{"formula": "NiAs-type PtSn", "sg": "P6₃/mmc", "xc": "HSE06", "cell volume V [Å³]": 80.64, "number of atoms in the cell": 4}